PbBrI in P3m1
functional: rev-vdW-DF2
unit cell volume: 116.2 Å³
number of formula units Z: 1

W2Ru7Co in P3m1
functional: r²SCAN
remark: doubtful
unit cell volume: 137.7 Å³
number of formula units Z: 1

CaFeF$_5$ in Immm
functional: r²SCAN
unit cell volume: 207.4 Å³
number of formula units Z: 2
volume per atom: 14.82 Å³

Cr$_3$Co$_2$CP in Fd$\bar{3}$m
functional: r²SCAN
unit cell volume: 1175 Å³
number of atoms in the cell: 112
volume per atom: 10.49 Å³

InAl$_3$PSb$_3$ in R3m
functional: optPBE-vdW
unit cell volume (hexagonal axes): 708.3 Å³
number of atoms in the cell: 24
volume per atom: 29.51 Å³

Na$_2$PtS$_2$ in Immm
functional: r²SCAN
unit cell volume (Z = 2): 199.0 Å³

SrPd2Ge2 in Fmmm
functional: PET-MAD-S 1.6 (machine-learned potential)
unit cell volume: 398.3 Å³
number of atoms in the cell: 20

W$_2$GeSiO$_8$ in Cmm2
functional: GGA-PBE
unit cell volume: 243.6 Å³
number of formula units Z: 2

ScInN$_2$ in P3m1
functional: MACE-MPA-0 (machine-learned potential)
unit cell volume: 60.93 Å³
number of formula units Z: 1
volume per atom: 15.23 Å³

CsInRuH$_6$ in P312
functional: r²SCAN
unit cell volume (9 atoms): 131.0 Å³
volume per atom: 14.56 Å³

K$_2$BaIrO$_5$ in Immm
functional: GGA-PBEsol
unit cell volume: 280.2 Å³
number of formula units Z: 2

Hg$_2$Zn$_3$S$_4$Se in R3m
functional: PET-OMAD-S (machine-learned potential)
unit cell volume (hexagonal axes): 664.6 Å³
number of formula units Z: 3

Hf$_3$Sn$_3$N$_8$ in R$\bar{3}$m
functional: PET-OMAD-S (machine-learned potential)
unit cell volume (hexagonal axes, Z = 3): 552.5 Å³
volume per atom: 13.15 Å³

Hf$_3$ZrSe$_8$ in C2/m
functional: LDA
unit cell volume: 568.7 Å³
number of formula units Z: 2

InGaN$_2$ in P$\bar{6}$m2
functional: GGA-PBEsol
unit cell volume: 52.49 Å³
number of formula units Z: 1

Hf$_2$ZrVN$_4$ in P$\bar{6}$m2
functional: TM
unit cell volume: 87.40 Å³
number of atoms in the cell: 8